compound; symmetry; system; measured; functional; remark; result
monoclinic Ca2Ag3RuO6; C2/m; evaluated at temperature T = 300 K; -; r2SCAN; -; "phonon thermal conductivity in the a direction inside one 100 nm grain 4.2 W m⁻¹ K⁻¹; b-axis lattice thermal conductivity of a single 100 nm grain 4.0 W m⁻¹ K⁻¹; c-axis lattice thermal conductivity of a single 100 nm grain 6.0 W m⁻¹ K⁻¹"
Y2HfO5; Pnma; at 600 K; -; r2SCAN; -; "lattice thermal conductivity κL 3.2 W m⁻¹ K⁻¹; lattice contribution to thermal conductivity in the isotopically pure limit 3.2 W m⁻¹ K⁻¹; lattice thermal conductivity κL for 100 nm grains 2.5 W m⁻¹ K⁻¹; thermal diffusivity α (lattice only) 1.2 mm²/s; CV 2.73 MJ/(m³ K); specific-heat-weighted anharmonic phonon linewidth in percent of frequency 5.3"
AlN(10-10) contacted by Nb; -; -; -; r2SCAN with HSE06 band edges; this method failed its lab check; "barrier height ΦBn 2.59 eV; barrier height ΦBp 3.02 eV"
monoclinic Ba6IrN; C2/m; -; -; r2SCAN+rVV10; -; "single-crystal elastic constant C11 36.1 GPa; single-crystal elastic constant C12 7.0 GPa; single-crystal elastic constant C13 14.9 GPa; single-crystal elastic constant C22 18.0 GPa; single-crystal elastic constant C23 5.4 GPa; single-crystal elastic constant C33 36.3 GPa"
type-II clathrate Ge; -; -; "Ge (cubic, Fd-3m): electronic permittivity 16; Ge (diamond, Fd-3m): refractive index 4 (298 K)"; r2SCAN shifted to the HSE06 gap; -; "static refractive index n(0) 3.34; ion-clamped dielectric constant 11.1; real part of the complex refractive index at 589 nm 4.16; direct-transition absorption onset at α = 1 × 10⁴ cm⁻¹ 1.75 eV; computed onset energy in excess of the band gap Eg 0.33 eV; direct-transition absorption onset at α = 10 × 10⁴ cm⁻¹ 2.30 eV"
SiO2(100) (I-42d) on top of ferroelectric orthorhombic ZrO2(110), coincidence cell 2; -; -; -; r2SCAN+rVV10; -; shortest interatomic distance across the interface 1.62 Å
triclinic Ta3S5; P1; -; -; r2SCAN with spin–orbit coupling; The undoped crystal's own electrons and holes change the coefficient by 10 μV/K or more up to 10²⁰ per cm³ at 300 K, up to 10²⁰ at 600 K and up to 10²⁰ at 900 K, and the second set's often at heavier doping and lower temperature too. Those values hang on the overlap, and on giving electrons and holes the same relaxation time. r2SCAN can close a real gap. HSE06 gives these bands no gap; "intrinsic carrier density at 300 K 4.7e+19 cm^-3; intrinsic carrier density at 600 K 1.1e+20 cm^-3; intrinsic carrier density at 900 K 2.2e+20 cm^-3"
tetragonal Nb4MnAlSi2; I4/mcm; compare: mixture; -; LDA; -; "V0 (LDA) 14.82 Å3/atom; LDA formation energy -0.456 eV per atom; LDA max. site moment 1.61 μB"
rhombohedral Th3PN3; R-3; -; -; r2SCAN; -; "average net Bader charge per Th atom 2.33 e; average net Bader charge per P atom -1.72 e; average net Bader charge per N atom -1.76 e"
tetragonal AgPdAuF6 (100) surface; P4_2nm; F-terminated, with 2 F beneath, from the bulk band edges; -; r2SCAN; -; E_vac − E_CBM 6.70 eV
hexagonal NaLiO2; P-6m2; -; -; MACE-MPA-0 (machine-learned potential); -; cell volume per atom 12.0 Å3/atom
Cu4CdZnSn2S8; P-42m; -; -; phonons at Γ and the response to a field (r2SCAN); -; "AMSET input static dielectric constant ε0 12.5; effective polar phonon frequency in energy units 33 meV"